Calculated properties

Compound; Symmetry; Method; Result
C4H8N2O; P21/c; r²SCAN+rVV10; "effective mass of holes in the b direction 3.9 mₑ; hole effective mass m_h* at 10° from [100] 4.2 mₑ; hole effective mass at 10° from the normal to the ab plane 10 mₑ"
orthorhombic strontium magnesium fluoride (SrMgF4); Cmc21; DFT-r2SCAN; "m_h* along a 3.5 mₑ; effective mass of holes in the b direction 17 mₑ; effective mass of holes in the c direction 19 mₑ"
15R-BaMnO3; -; r²SCAN+U; "hole effective mass in the ab plane 3.7 mₑ; effective mass of holes in the c direction 10 mₑ"
monoclinic lanthanum magnesium nickel oxide (La2MgNiO6); C2/m; r²SCAN+U; "effective mass of holes in the b direction 1.4 mₑ; effective mass of holes at 4° to the c-axis 5.4 mₑ; m* of holes at 4° from the normal to (100) 6.1 mₑ"
triclinic Dy(IO3)3·2H2O; P-1; r²SCAN+rVV10; "hole effective mass m_h* at 11° from [100] 2.9 mₑ; hole effective mass at 8° from the b axis 13 mₑ; hole effective mass at 3° from the normal to the ab plane 44 mₑ"
RbCdAlF6; Imma; DFT-r2SCAN; effective mass of holes in the b direction 1.4 mₑ
monoclinic CsTaSBr4; C2; r²SCAN+rVV10; "effective mass of holes in the b direction 1.1 mₑ; m_h* along a 5.6 mₑ; effective mass of holes along c* 19 mₑ"
orthorhombic SnClF; Pnma; r²SCAN+rVV10; "effective mass of holes in the c direction 3.0 mₑ; m_h* along a 3.9 mₑ; effective mass of holes in the b direction 15 mₑ"
monoclinic sodium indium chromium chloride (NaIn3Cr2Cl9); C2/m; r²SCAN+U+rVV10; "[10−1] hole mass 0.59 mₑ; effective mass of holes in the b direction 4.2 mₑ; effective hole mass 20° away from the [101] direction 5.0 mₑ"
orthorhombic BaMn3(PO4)3; Imma; r²SCAN+U; "effective mass of holes in the b direction 3.6 mₑ; effective mass of holes in the c direction 4.8 mₑ; m_h* along a 5.8 mₑ"
rhombohedral indium sulfide (InS); R-3m; DFT-r2SCAN; "hole effective mass in the ab plane 2.3 mₑ; effective mass of holes in the c direction 0.12 mₑ"
monoclinic cerium niobium nitride (CeNbN3); P21/m; DFT-r2SCAN; "effective mass of holes at 20° to the c-axis 0.88 mₑ; effective mass of holes in the b direction 0.93 mₑ; m* of holes at 20° from the normal to (100) 3.9 mₑ"
Sr6Bi3As; P21/c; r²SCAN+rVV10; "effective mass of holes at 7° to the c-axis 0.82 mₑ; effective mass of holes in the b direction 2.4 mₑ; m* of holes at 7° from the normal to (100) 4.0 mₑ"
trigonal barium zinc niobium oxide (Ba3ZnNb2O9); P-3m1; DFT-r2SCAN; "hole effective mass in the ab plane 1.7 mₑ; effective mass of holes in the c direction 1.8 mₑ"
monoclinic C10H14N8NiO2; C2/m; r²SCAN+rVV10; "effective mass of holes in the b direction 0.66 mₑ; m_h* along a 25 mₑ"
hexagonal cadmium oxide (CdO); P63/mmc; DFT-r2SCAN; "hole effective mass in the ab plane 3.2 mₑ; effective mass of holes in the c direction 0.46 mₑ"
hexagonal NH4In(HPO3)2; P63mc; r²SCAN+rVV10; hole effective mass in the ab plane 1.6 mₑ
CuAu2F6; C2/c; DFT-r2SCAN; "effective hole mass 13° away from the [10−1] direction 6.1 mₑ; effective hole mass 20° away from the [101] direction 14 mₑ; effective mass of holes in the b direction 16 mₑ"
beta-CrPO4; -; r²SCAN+U; "effective mass of holes in the b direction 4.1 mₑ; m_h* along a 7.2 mₑ; effective mass of holes in the c direction 24 mₑ"
Ba2Mg7H18; P-1; DFT-r2SCAN; "effective hole mass 6° away from the [111] direction 1.3 mₑ; effective hole mass 16° away from the [10−1] direction 1.6 mₑ; hole effective mass at 16° from the b axis 2.2 mₑ"
hexagonal indium oxide (In2O3); P63/mmc; DFT-r2SCAN; "hole effective mass in the ab plane 3.5 mₑ; effective mass of holes in the c direction 4.9 mₑ"
monoclinic cerium praseodymium bromide (CePrBr5); P21/m; r²SCAN+rVV10; "hole effective mass m_h* at 2° from [100] 2.5 mₑ; effective mass of holes in the b direction 3.3 mₑ; hole effective mass at 2° from the normal to the ab plane 17 mₑ"
monoclinic C10H10N4O3; C2; r²SCAN+rVV10; "effective mass of holes in the b direction 2.9 mₑ; m* of holes at 17° from the normal to (100) 3.0 mₑ; effective mass of holes at 17° to the c-axis 5.0 mₑ"
tetragonal NdTeCl; P4/nmm; r²SCAN+rVV10; "hole effective mass in the ab plane 0.30 mₑ; effective mass of holes in the c direction 2.4 mₑ"